Calculated properties

Y2MnInC (P4/mmm) was studied in r2SCAN, where its electrons per atom (filled shells, In 5p) equals 2.5, its band centre from the Fermi level (filled shells, In 5p) equals -1.76 eV, its electrons per atom (filled shells, C 2p) equals 3.5 and its band centre from the Fermi level (filled shells, C 2p) equals -2.73 eV. Y2Si4CN6 (P21/c) was studied in r2SCAN, where its electrons per atom (filled shells, Y 4d) equals 1.3, its band centre from the valence band top (filled shells, Y 4d) equals -2.57 eV, its electrons per atom (filled shells, Si 3p) equals 1.3, its band centre from the valence band top (filled shells, Si 3p) equals -4.45 eV, its electrons per atom (filled shells, C 2p) equals 3.9 and its band centre from the valence band top (filled shells, C 2p) equals -2.93 eV.